DFT results

Task: estimate the r2SCAN result for potassium manganese germanide (KMn5Ge3) in P4/nmm.
Answer: calculated density 5.19 g/cm^3, formation energy ΔEcp relative to the most competing phases 82 meV atom⁻¹, cohesive energy of the solid 3.29 eV/atom and DOS(EF) 0.41 per eV per atom

Task: estimate the r2SCAN+U+rVV10 result for cesium iron iodide (Cs3FeI5) in Cmmm.
Answer: calculated density 4.50 g/cm^3 and formation energy ΔEcp relative to the most competing phases 41 meV atom⁻¹

Q: What does r2SCAN give for hafnium titanium telluride (Hf4TiTe4) in I4/m?
A: The calculated density is 9.86 g/cm^3, the cohesive energy of the solid is 5.08 eV/atom and the DOS(EF) is 0.539 per eV per atom.

Task: estimate the r2SCAN+rVV10 result for a-Hf20.6Bi4.9Ba2.1Te7.3O65.2 (remark: a learned potential made the glass).
Answer: mass density (ρ) 7.717 g/cm^3, Young's modulus 86.642 GPa, mean coordination of the cations 5.771, mean bond length 2.159 Å and per-atom formation energy -2.833 eV/atom

Q: What does r2SCAN give for dysprosium magnesium sulfide (Dy2MgS4) in Fd-3m?
A: The calculated density is 4.60 g/cm^3 and the formation energy ΔEcp relative to the most competing phases is 12 meV atom⁻¹.
As measured, Dy2MgS4 (MnY2S4 type, Cmc21) has a density of 5.26 g/cm³ (X-ray).

Task: estimate the r2SCAN result for the Th-Rh-Sn compound ThRhSn in P-62m.
Answer: calculated density 11.12 g/cm^3, formation energy ΔEcp relative to the most competing phases -114 meV atom⁻¹, cohesive energy of the solid 5.83 eV/atom and DOS(EF) 0.22 per eV per atom

Q: What does PBEsol give for calcium manganese phosphide (CaMn2P2) in P-3m1?
A: The calculated density is 4.367 g/cm^3, the mean NN distance is 2.358 Å, the lattice parameter a is 3.728 Å, the c-axis lattice parameter is 6.695 Å and the mean P-site bond distance (CN = 4) is 2.250 Å.

Q: What does r2SCAN give for Ba4Mo3O10 in I4/mmm?
A: The calculated density is 6.80 g/cm^3, the formation energy ΔEcp relative to the most competing phases is 1 meV atom⁻¹, the cohesive energy of the solid is 5.80 eV/atom and the DOS(EF) is 0.29 per eV per atom.

Task: estimate the PBEsol result for the Ca-La-Au-Cu compound CaLaAuCu in F-43m.
Answer: calculated density 7.773 g/cm^3, mean NN distance 3.124 Å, lattice parameter a 7.215 Å and mean Cu-site bond distance (CN = 8) 3.124 Å

Q: What does HSE06 give for HfVB4 in Pbam?
A: The calculated density is 8.28 g/cm^3.

Task: estimate the r2SCAN result for thulium lead germanide (Tm5Pb3Ge) in C2/m.
Answer: calculated density 10.54 g/cm^3, formation energy ΔEcp relative to the most competing phases 8 meV atom⁻¹ and DOS(EF) 0.34 per eV per atom

Q: What does r2SCAN+rVV10 give for potassium bismuth telluride (K5Bi6Te12) in R-3m?
A: The calculated density is 5.97 g/cm^3, the formation energy ΔEcp relative to the most competing phases is 31 meV atom⁻¹, the cohesive energy of the solid is 2.80 eV/atom and the DOS(EF) is 0.32 per eV per atom.

Task: estimate the r2SCAN result for β-silver aluminate.
Answer: calculated density 5.44 g/cm^3, formation energy ΔEcp relative to the most competing phases 83 meV atom⁻¹ and cohesive energy of the solid 5.13 eV/atom

Q: What does r2SCAN+U give for titanium vanadium oxide (TiVO3) in R-3?
A: The calculated density is 4.65 g/cm^3.

Task: estimate the r2SCAN result for Ti3IrPdIn3 in P-6.
Answer: calculated density 9.11 g/cm^3

Q: What does r2SCAN give for Na2In3Br4Cl in C2/m?
A: The calculated density is 3.962 g/cm^3, the mean NN distance is 3.007 Å, the lattice parameter a is 14.45 Å, the lattice parameter b is 4.394 Å, the c-axis lattice parameter is 11.47 Å and the cell angle beta (conventional cell) is 120.9 deg.